C1 Si13 in #160 by rVV10 => calculated band gap 0.00 eV
P2 Pb1 Zn1 in #122 by hybrid DFT (HSE06) => calculated band gap 0.57 eV
Sc2ZrSn in P4/mmm by DFT (r2SCAN) => field gradient Vzz (Sc) -2.61 ×10²¹ V/m², field gradient's asymmetry (Sc) 0.46, quadrupole coupling size (Sc) 13.9 MHz, highest NQR line (Sc) 2.91 MHz, field gradient Vzz (Zr) -5.47 ×10²¹ V/m², field gradient's asymmetry (Zr) 0.00
Ga1 Pd3 Sr2 Zn4 in #115 by DFT (r2SCAN) => states at the Fermi level 0.44 per eV per atom
4H-SiC/amorphous La0.9B0.1O1.5 interface by r2SCAN with hybrid band edges (remark: a learned potential made the glass) => hole barrier 1.993 eV
As1 B2 P1 in #115, periodic 1/1 multilayer by GFN1-xTB (tight binding) => volume 12.5 Å³ per atom
Bi12 Ir4 Sr1 in #204 by r2SCAN+rVV10 => reflectance (450 nm) 59 %, reflectance (550 nm) 58 %, reflectance (633 nm) 59 %, reflectance (650 nm) 59 %
Cu1 Mg1 O6 Pt2 in #65 by hybrid DFT (HSE06) => calculated band gap 2.30 eV